Simulation summary

| compound | symmetry | theory | remark | magnetic moment [μB/formula unit] |
|---|---|---|---|---|
| Ba3Sr2V4O15 | P-3m1 | PBE+U | - | 0.00 |
| Zr2CrMn2Fe | C2/m | DFT (r2SCAN) | doubtful; another spin order may be lower | 3.94 |
| MnSn(PO4)2 | P21/m | r²SCAN+U | - | 0.00 |
| Ag2Hg2TiF18 | P-3 | r²SCAN+rVV10 | - | 0.00 |
| Pt5CuIn4 | Pmm2 | BEEF-vdW | - | 0.00 |
| Sr3YFeN4 | P21 | DFT (r2SCAN) | the magnetic order is undecided | 0.00 |
| ScTiN2 | Fd-3m | DFT (r2SCAN) | - | 0.00 |
| CsNb8O14 | C2/m | DFT (r2SCAN) | - | 0.00 |
| ZrMn6Ga2Sn4 | P6/mmm | DFT-PBE | - | 0.00 |
| CoNi3Si8 | I4/mmm | DFT (r2SCAN) | - | 0.00 |
| TiRuCN | P4/mmm | WC | - | 0.20 |
| Cs12S3I5 | P-1 | r²SCAN+rVV10 | - | 0.00 |
| Ba7Ca8SnO16 | Pmn21 | r²SCAN0 | - | 0.00 |
| CsHf2Zr2N5 | P63/mmc | r²SCAN+rVV10 | - | 0.00 |
| EuPd2Si2 | I4/mmm | HSE06+D3 | in its own antiferromagnetic order | 0.00 |
| MgMn3SeTe3 | C2 | optPBE-vdW | - | 0.00 |